- monoclinic Ni1 Se2 Te1 [#4]: r²SCAN+rVV10 shifted to the HSE06 gap RI (long-wavelength limit) 3.84, optical dielectric constant 14.7, refractive index at a wavelength of 589 nm 5.36, long-wavelength birefringence 0.889, birefringence at 589 nm 1.713, photon energy hν at the 1 per micron onset of direct absorption 1.74 eV
- Rb2Na2BaBi2 [R-3m]: r²SCAN+rVV10 shifted to the HSE06 gap RI (long-wavelength limit) 3.02, optical dielectric constant 9.12, refractive index at a wavelength of 589 nm 3.85, long-wavelength birefringence 0.072, birefringence at 589 nm 0.258, photon energy hν at the 1 per micron onset of direct absorption 0.86 eV
- rhombohedral lithium niobite (LiNbO2) [#160]: r²SCAN shifted to the HSE06 gap RI (long-wavelength limit) 2.77, optical dielectric constant 7.68, refractive index at a wavelength of 589 nm 3.09, long-wavelength birefringence 0.921, birefringence at 589 nm 1.296, photon energy hν at the 1 per micron onset of direct absorption 2.45 eV
- tetragonal B1 Br4 Li1 [#112]: r²SCAN+rVV10 shifted to the HSE06 gap RI (long-wavelength limit) 1.77, optical dielectric constant 3.13, refractive index at a wavelength of 589 nm 1.80, long-wavelength birefringence 0.004, birefringence at 589 nm 0.003, ν_d 40